According to r²SCAN+DMFT at 600 K with a fixed double counting, paramagnetic, with an assumed rate for phonons, AlB2-type chromium diboride has a DMFT resistivity at 600 K of 56 μΩ-cm and a thermopower at 600 K from DMFT of -0.3 uV/K.